Simulation summary

With optB88-vdW, we obtain for Ba₂NiN₂ (I4/mmm) (remark: other calculations of this phase find no net moment) a total magnetic moment per formula unit of 1.99 μB.
With r2SCAN, we obtain for Sc₃Zr₄N₈ (P-1) a magnetic moment per formula unit of 0.00 μB.
With HSE06, we obtain for Ba₃Si₂Te₆ (R-3c) a total magnetization of 0.00 μB per formula unit.
Calculations on ScTeI₇ (P6₃/mmc) with r²SCAN+rVV10 yield a magnetic moment of 0.62 μB per formula unit.
With HSE06, we obtain for monoclinic tungsten dioxide a magnetic moment of 0.00 μB/formula unit.
Calculations on CrMoO₃ (R-3c) with v2-sregTM (remark: another spin order may be lower) yield a total spin moment of 3.42 μB per formula unit.
With HSE06, we obtain for Ga2Al4O9 (P-3c1) a net magnetic moment of 0.00 μB/formula unit.
Calculations on YPtAs (P6₃mc) with r2SCAN yield a total magnetic moment of 0.00 μB/formula unit.